1. rhombohedral Cu<sub>3</sub>VTe<sub>3</sub>S (R3m, rhombohedral), (11-20) surface plane, top layer Te (out of CuTe), then Cu (out of CuTe) and CuVTeS: r2SCAN meta-GGA outward shift δz of outer Te atoms with respect to mid-slab 0.01 Å
2. C16H6O8Zn2 (C2/c), (10-1) surface, ending in O over CO and H: r2SCAN+rVV10 outward shift δz of outer O atoms with respect to mid-slab -0.28 Å
3. monoclinic Ca2LaRuO6(010) (Pc), O termination above O and CaO: r2SCAN meta-GGA outward shift δz of outer O atoms with respect to mid-slab -0.40 Å
4. orthorhombic DyNiGa<sub>2</sub> (Cmcm, orthorhombic), (0 0 1) surface plane, top layer Ga, then DyNi: r2SCAN meta-GGA outward shift δz of outer Ga atoms with respect to mid-slab -0.14 Å